First-principles data

Crystal  Symmetry  Functional  Polar well depth upper bound [meV/atom]  Non-polar reference's energy above the crystal [meV/atom]
La2YAuTe5  Cmc21  r2SCAN+rVV10  46.4  46.4